Calculated properties

| crystal | symmetry | functional | remark | mixing enthalpy with respect to Cm CaPbCdO2Cl2 and Cm CaPbCdO2I2 [meV/atom] |
|---|---|---|---|---|
| CdPbCaO2ICl | Cm, monoclinic | LDA | doubtful: it includes the strain energy of another functional's geometry | -0.306 |